Computed values

When tetragonal Hf2Pt2GaSb [I-42d] is calculated with PET-OMAD-S (machine-learned potential), the cell volume is 481.6 Å³, the number of atoms in the cell is 24 and the volume per atom is 20.07 Å³.